monoclinic AlBiBaO4 (P2_1/m), T/K = 300 | r2SCAN meta-GGA | κ_lat 1.2 W m-1 K-1 | lattice thermal conductivity κl in the absence of isotopic disorder 1.2 W m-1 K-1 | lattice thermal conductivity at a grain size of 100 nm 0.97 W m-1 K-1 | lattice contribution to the thermal diffusivity 0.62 mm²/s | CV 1.85 MJ/(m³ K) | heat-capacity-weighted anharmonic phonon linewidth as a percentage of frequency 6.2
rhombohedral CaScB2O6 (R-3) | HSE06 hybrid DFT | magnitude of the largest O magnetic moment within atomic spheres 0.12 Bohr magnetons
cubic RhAsSe (P2_13), external pressure of 10 GPa | DFT (PBEsol) | minimum optical phonon frequency ω_min at the Γ point (imaginary modes negative) 127.5 cm-1
monoclinic VBa2F6 (P2_1/c) | r²SCAN+U | G-modulus 17.8 GPa | Young's modulus 46.4 GPa | Poisson's coefficient ν 0.30 | theoretical density 4.74 g cm⁻³ | bulk modulus B 34.1 GPa | universal elastic anisotropy index 1.4
YZr2Zn3 (P4/mmm) | r2SCAN meta-GGA | ρλ product along the least favorable axis 23.9 ×10⁻¹⁶ Ω m²
tetragonal Mg2SrGeSi (I4mm) | r2SCAN meta-GGA | elastic stiffness constant C11 116 GPa | elastic stiffness constant C12 14.9 GPa | elastic stiffness constant C13 27.7 GPa | elastic stiffness constant C33 108 GPa | elastic stiffness constant C44 42.4 GPa | elastic stiffness constant C66 31.6 GPa
monoclinic Ta5S8 (C2/m), free-standing 2D crystal, 2-layer | r²SCAN+D3(BJ) | cleavage energy Ecl 0.55 J/m²
beta-Ga2O3 (C2/m) | r2SCAN meta-GGA | average volume of gallium atoms by Bader partitioning 7.8 Å3 | average volume of oxygen atoms by Bader partitioning 12.3 Å3
orthorhombic Zr4O5N2 (Fmm2) | r2SCAN meta-GGA | net magnetic moment μ 0.00 μB per atom
L21 AlTiCu2 | r2SCAN meta-GGA | Drude plasma frequency 4.88 eV | Fermi-surface rms average of vF 5.53 ×10⁵ m/s | ρ·λ 11.5 ×10⁻¹⁶ Ω m²
tetragonal Mn2CrTi (P4/mmm) | r2SCAN meta-GGA | ρλ product along the least favorable axis 12.7 ×10⁻¹⁶ Ω m² | transport spin polarization 43 %
tetragonal Ga2CuZr (P4/nmm) | r2SCAN meta-GGA | theoretical density 7.390 g cm⁻³ | mean NN distance 2.675 Å | lattice parameter a 3.934 Å | c 8.544 Å | average distance from the Ga site to its first coordination shell 2.781 Å
rhombohedral ZnMg16Sr2 (R3m) | r2SCAN meta-GGA | occupation n_3d per Zn atom 10 | zinc 3d band centre (filled states only, Fermi level at zero) -7.14 eV
trigonal Zn8MoTa3 (P3m1), neutral Zn-site vacancy (site 4 of 4), 36-atom simulation cell, with respect to the elemental phases | DFT (PBEsol) | defect formation enthalpy ΔHf 1.86 eV
SrTiF6 (R-3m) | r2SCAN meta-GGA | elastic stiffness constant C11 102 GPa | elastic stiffness constant C12 64.9 GPa | elastic stiffness constant C13 35.6 GPa | elastic stiffness constant C33 133 GPa | elastic stiffness constant C44 21.8 GPa | elastic stiffness constant C14 3.9 GPa
cubic AlRh2Li (Fm-3m) | r2SCAN meta-GGA | volume per atom 12.7 Å³ per atom
CsGdZnTe3 (Cmcm) | HSEsol (remark: in its own antiferromagnetic order) | net magnetic moment μ 0.00 μB per atom
orthorhombic GaLiCs2P2 (Ibam) | r²SCAN+rVV10 | volume per atom 26.7 Å³ per atom
Cu(IO3)2 (P21) | r²SCAN and HSE06 (remark: signs depend on the cell's orientation) | piezoelectric charge constant (d34) 25.7 pC/N | piezoelectric charge constant (d36) -4.1 pC/N
amorphous Zn49Zr28Ga16Sn7 oxide | r²SCAN+rVV10 (remark: a learned potential made the glass) | cv (harmonic, 100 K) 0.207 J/g·K | cv (harmonic, 150 K) 0.305 J/g·K | cv (harmonic, 200 K) 0.379 J/g·K | cv (harmonic, 250 K) 0.433 J/g·K | cv (harmonic, 300 K) 0.472 J/g·K | cv (harmonic, 400 K) 0.521 J/g·K
TiPd5Cu2 (Pbam) | r2SCAN meta-GGA | Ti-site Vzz 2.39 ×10²¹ V/m² | Ti quadrupolar asymmetry parameter ηQ 0.75 | Ti quadrupolar coupling constant CQ (absolute value) 14.3 MHz | Ti NQR frequency ν_NQR (highest line) 2.87 MHz | Cu-site Vzz -1.91 ×10²¹ V/m² | Cu quadrupolar asymmetry parameter ηQ 0.24
tetragonal TaScSrBaO6 (I-4), (110)-oriented surface | r2SCAN meta-GGA | E_surf 1.23 J/m²
tetragonal Ga3AuMg4 (P4/mmm) | r2SCAN meta-GGA | interband part of Im ε(ω) at a photon energy of 3 eV 13 | interband part of Im ε(ω) at a photon energy of 5 eV 2.5
cubic YbAgRb2Cl6 (Fm-3m) | HSE06 hybrid DFT | theoretical minimum vertical gap between the valence and conduction bands 2.55 eV
wakefieldite (VYO4), free holes | HSE06 + SOC | maximum PF/τ at room temperature 13 ×10¹⁰ W/(m K² s) | maximum PF/τ at 600 K 37 ×10¹⁰ W/(m K² s) | maximum PF/τ at 900 K 53 ×10¹⁰ W/(m K² s)
monoclinic SnHgAg2Se3S (Cm), (001)-oriented surface | r²SCAN+rVV10 (remark: may be polar) | E_surf 0.85 J/m²
tetragonal MgC2 (P4_2/mnm) | DFT-LDA | optical transition energy (median) 6.347 eV
tetragonal MnCu2Sb (P4/mmm) | r2SCAN meta-GGA | reflectivity at 450 nm 51 % | reflectivity at 550 nm 62 % | reflectivity at 633 nm 55 % | reflectivity at 650 nm 55 %
monoclinic AmLi5O5 (C2/m) | r2SCAN meta-GGA | occupation n_6d per Am atom 1.7 | band center ε_6d − E_VBM of occupied Am states -3.83 eV | occupation n_5f per Am atom 5.9 | band center ε_5f − E_VBM of occupied Am states -1.33 eV | occupation n_2p per O atom 5.0 | band center ε_2p − E_VBM of occupied O states -2.65 eV
Mg(ClO3)2·2H2O (P21/c) | r²SCAN+rVV10 | effective mass of electrons in the layer plane 2.8 mₑ | density of states effective mass for electrons 4.1 mₑ | Nc at room temperature 2.1e+20 per cm³ | energy separation between the two lowest conduction bands 0.00 eV | hole eff. mass 3.8 mₑ | in-plane hole effective mass 4.2 mₑ
monoclinic VTl2O3 (P2_1/m) | r²SCAN+U | volume per atom 19.5 Å³ per atom
monoclinic TaPNCl7 (P2_1/c), neutral N-site vacancy, N-rich conditions | r²SCAN+rVV10 | defect formation enthalpy ΔHf 1.66 eV